Computed values

HSE06 hybrid DFT predicts that 2H-VTe2 in P63/mmc (remark: other calculations of this phase find no net moment) has a total magnetic moment of 1.00 μB per formula unit.
r2SCAN meta-GGA gives LaMgIrIn4 in P4/mmm a total magnetic moment of 0.00 μB per formula unit.
HSE06 hybrid DFT predicts that zinc-blende MnTe (remark: not the ground state) has a total magnetic moment of 5.00 μB per formula unit.
SOGGA gives ErOF in P4/nmm (remark: other calculations of this phase find no net moment) a total magnetic moment of 3.0 μB per formula unit.
r2SCAN+rVV10 gives Ta3Te2 in I4/mmm, tetragonal a total magnetic moment of 0.00 μB per formula unit.
r2SCAN meta-GGA predicts that CaAl2F8 in P21/m, monoclinic has a total magnetic moment of 0.00 μB per formula unit.
r2SCAN+U predicts that Na2MnO3 in C2/m, monoclinic has a total magnetic moment of 0.00 μB per formula unit.
GGA-PBEsol gives Mn2Cr6Co in Immm, orthorhombic (remark: another spin order may be lower) a total magnetic moment of 2.58 μB per formula unit.
r2SCAN+U gives Sr2YMnO5 in Pmma, orthorhombic a total magnetic moment of 0.00 μB per formula unit.
r2SCAN meta-GGA predicts that Ti3Ni2Pt in P2/m, monoclinic has a total magnetic moment of 1.75 μB per formula unit.
r2SCAN meta-GGA gives NbWC in P4/nmm a total magnetic moment of 0.00 μB per formula unit.
r2SCAN+rVV10 gives BaIr2B2 in I4/mmm a total magnetic moment of 0.00 μB per formula unit.
r2SCAN meta-GGA predicts that Al3B8 in Cmmm, orthorhombic has a total magnetic moment of 0.00 μB per formula unit.
r2SCAN meta-GGA predicts that HfW4N8 in P2/m, monoclinic has a total magnetic moment of 0.00 μB per formula unit.
r2SCAN+U predicts that La2TbTiO6 in P21/c, monoclinic (remark: 4f moments left out; the magnetic order is undecided) has a total magnetic moment of 1.0 μB per formula unit.
r2SCAN meta-GGA gives Cr6PdGa4 in P4/mmm, tetragonal (remark: the magnetic order is undecided) a total magnetic moment of 0.32 μB per formula unit.